Computed values

[hybrid DFT (HSE06)] B8 Ca2 H2 O15 (P-1): theoretical smallest valence-to-conduction band separation at the same k-point = 7.54 eV, theoretical band gap including spin-orbit coupling = 7.44 eV
[GW (G0W0@r2SCAN)] Ag1 Au1 S4 Y2 (P-6m2): theoretical smallest valence-to-conduction band separation at the same k-point = 3.59 eV, Z_VBM = 0.77, quasiparticle renormalization factor Z at the CBM = 0.80, theoretical band gap including spin-orbit coupling = 3.20 eV, theoretical Eg^dir (with SOC) = 3.47 eV